Calculated properties

Q: What does HSE06 give for PtFeHf2Sb2 (space group I-42d, no. 122)?
A: The unit cell volume is 471.7 Å³, the number of formula units Z is 4 and the volume per atom is 19.66 Å³.

Task: estimate the r2SCAN result for Al3Nb4 (space group I4/mmm, no. 139).
Answer: unit cell volume 243.1 Å³ and number of atoms in the cell 14